Simulation summary

Calculations on Cs2CdZn2S4 [C2/m, no. 12] with r²SCAN+rVV10 yield a nearest neighbours (Zn–S) of 2.30 Å, a nearest neighbours (Cd–S) of 2.66 Å and a nearest neighbours (Cs–S) of 3.51 Å.
With r²SCAN, we obtain for DyPtSi [Pnma] an electron phonon coupling lambda of 0.52, a three lowest branches share of lambda of 18 %, a superconducting temperature without 4f moments of 1.1 K, a superconducting temperature anisotropic without 4f moments of 1.3 K, a superconducting temperature by McMillan's formula without 4f moments of 1.3 K and a superconducting temperature by Allen and Dynes formula without 4f moments of 1.3 K.
With r²SCAN shifted to the HSE06 gap+SOC, we obtain for Na4Pa3TaN8 [R-3m, no. 166] a calculated onset above band gap of 0.75 eV, an onset of direct absorption at 10 per μm of 3.40 eV, a direct absorption at 589 nm of 0.00 per μm and an efficiency of an ideal solar cell 0.5 μm thick by direct absorption of 3.5 %.
With HSE06, we obtain for a vacancy on the O sublattice in ε-MoO3 (Wyckoff 2e, x = 0.6, y = 0.25, z = 0.18) (remark: further charges may be stable) an emission width at 300 K (hole capture at charge +1) of 0.60 eV.
With r²SCAN shifted to the HSE06 gap, we obtain for Na3Tm3ZrS8 [R-3m, no. 166] (remark: 4f levels left out) an onset of direct absorption at 1 per μm of 2.91 eV, a calculated onset above band gap of 0.15 eV, an onset of direct absorption at 10 per μm of 3.51 eV, a direct absorption at 589 nm of 0.00 per μm and an efficiency of an ideal solar cell 0.5 μm thick by direct absorption of 5.6 %.
Calculations on GdCoH3 [Cmcm, no. 63] with r²SCAN yield a hole mass (along a) of 2.1 m_e, a hole mass (along c) of 2.8 m_e and a hole mass (along b) of 11 m_e.
With r²SCAN+rVV10, we obtain for a random alloy of CdSn0.1Ge0.9As2 [I-42d] a mean nearest neighbour distances (Sn–As) of 2.59 Å and a mean nearest neighbour distances (Ge–As) of 2.44 Å.
With AM05, we obtain for Rh ((110) plane strained biaxially by +2%) a density of states within about 0.2 eV of the Fermi level of 1.358 states/eV per atom, a mean Fermi velocity of 5.878 10⁵ m/s, an energy relative to the unstrained cell of 19.72 meV/atom and a mean in-plane stress, positive in tension of 11.63 GPa.
With HSE06, we obtain for BaAg2Ga3 [P6/mmm, no. 191] a volume of 21.9 Å³/atom.
Calculations on ZrTa2Rh9 [P-3m1] (+2% uniaxial strain along [11-20]) with HSE03 yield a volume of 14.6 Å³/atom.
Calculations on Si on Al's site in AgCuAl2Te4 [I-42m] with HSE06 yield a transition level above valence band (+1/0) of 0.92 eV, a transition level below conduction band (+1/0) of 0.57 eV, a transition level above valence band (0/-1) of 1.20 eV and a transition level below conduction band (0/-1) of 0.29 eV.
With r²SCAN+rVV10, we obtain for C8H8AgN3O3 [P-1] a mean Bader charge (Ag) of 0.66 e, a mean Bader charge (C) of 0.36 e, a mean Bader charge (O) of -1.27 e, a mean Bader charge (N) of -0.54 e and a mean Bader charge (H) of 0.23 e.
With r²SCAN+U, we obtain for CuZn(SeO3)2 [P21/c] a formation energy of -1.04 eV/atom.
When Na6(SO4)2ClF (Fm-3m) is measured, the density is 2.48 g/cm³ (sulfohalite, calculated from measured cell, X-ray density). With r²SCAN, we obtain for Na6(SO4)2ClF [Fm-3m, no. 225] a shear modulus of 29.9 GPa, a Young's modulus of 73.9 GPa, a Poisson ratio of 0.24, a density of 2.53 g/cm³, a hydrostatic bulk modulus of 46.8 GPa and a universal anisotropy index of 0.01.
With r²SCAN+rVV10, we obtain for Ca3Te2Se [P-3m1, no. 164] a volume of 29.8 Å³/atom.
With r²SCAN with HSE06 band edges, we obtain for Pt3Ga on AlN(000-1) (remark: this method failed its lab check) an electron barrier of 3.47 eV and a hole barrier of 2.14 eV.
Calculations on Sc2Hf5N8 [Immm] with r²SCAN, from the optical spectrum yield a plasma energy of the free electrons of 5.18 eV.
Calculations on Sn3Te2Se [Pnma, no. 62] with r²SCAN+rVV10 yield a bulk modulus of 26 GPa.
Calculations on Co2SbAsSe2 [P21, no. 4] (in the Co2SbAsS2 lattice) with HSE06 yield a lowest optical phonon at the zone centre (negative if imaginary) of 124.9 cm⁻¹.
With HISS, we obtain for BaNi2Sn2O7 [I4/mmm, no. 139] (remark: not the ground state) a largest spin moment on one atom of 1.777 μB.
With PBEsol, we obtain for CdHg3Te2Se2 [C2, no. 5] a bulk modulus of 46 GPa.
With r²SCAN+rVV10 with HSE06 band edges, we obtain for Sr2ZnN2(001) covered by CdO(100) a valence offset (film less substrate) of -0.70 eV and a conduction offset (film less substrate) of -1.44 eV.
With r²SCAN, we obtain for NaY6Bi2MgTe6 [P3m1, no. 156] a resistivity at 300 K of a square wire 8 nm wide in r2SCAN of 63.5 μΩ cm.
Calculations on Fr2Ga2SeS3 [P1, no. 1] with HSE06 yield a calculated least direct gap of 3.86 eV, a calculated band gap with spin-orbit coupling of 3.80 eV and a calculated least direct gap with spin-orbit coupling of 3.81 eV.